Within HSE06 hybrid DFT, HgGa₇ (space group Fm-3m) is found to have a volume of the unit cell of 618.1 Å³ and a number of formula units Z of 4.
Within r2SCAN meta-GGA, ZrOSe (space group P4/nmm) is found to have a cell volume of 90.12 Å³ and a number of formula units Z of 2.
Ti₆GaAs₂ (space group P-62m) was studied in DFT-LDA, where its unit cell volume (9 atoms) equals 139.0 Å³.
Within DFT-LDA, MnP-type CrP (space group Pnma) is found to have a volume of the conventional unit cell (8 atoms) of 92.00 Å³ and a volume per atom of 11.50 Å³.
Within r2SCAN meta-GGA, ordered Sn₀.₅Ge₀.₅S₂ (space group I-4) is found to have a cell volume V (12 atoms) of 318.4 Å³.
Within SevenNet-0 (machine-learned potential), TaPd7 (space group Fm-3m) is found to have a unit cell volume of 497.3 Å³ and a number of atoms in the cell of 32.
Fe₆PtPdIr₂ (space group P4mm) was studied in DFT (PBEsol) (remark: not the ground state), where its volume of the unit cell equals 125.4 Å³, its number of atoms in the cell equals 10 and its volume per atom equals 12.54 Å³.
Within r2SCAN+rVV10, La₂O₂Te₃I₂ (space group P-3m1) is found to have a unit cell volume (9 atoms) of 267.7 Å³.
Ag2CrO4 (space group Cmcm) was studied in PET-OMAD-S (machine-learned potential), where its cell volume (Z = 4) equals 375.4 Å³.
Within r2SCAN meta-GGA, Sc₃IrAl₃Ge₂ (space group P-62m) is found to have a volume of the conventional unit cell (Z = 1) of 156.8 Å³.
Within rev-vdW-DF2, α-As2Te3 (space group C2/m) is found to have a volume of the conventional unit cell (Z = 4) of 574.5 Å³.
BaCuScSe₃ (space group Cmcm) was studied in r2SCAN+rVV10, where its cell volume (Z = 4) equals 569.3 Å³.
Within r2SCAN meta-GGA, SrIr₂Zn₂ (space group I4/mmm) is found to have a unit cell volume of 191.2 Å³, a number of formula units Z of 2 and a volume per atom of 19.12 Å³.
Within vdW-DF2, rock-salt aluminum nitride is found to have a volume of the unit cell of 71.53 Å³ and a number of atoms in the cell of 8.
TaOs2Al (space group Fm-3m) was studied in DFT (PBEsol), where its volume of the unit cell equals 234.8 Å³ and its number of atoms in the cell equals 16.
Ag2Te2Se (space group R-3m) was studied in r2SCAN+rVV10, where its volume of the conventional unit cell (hexagonal axes) equals 387.3 Å³, its number of formula units Z equals 3 and its volume per atom equals 25.82 Å³.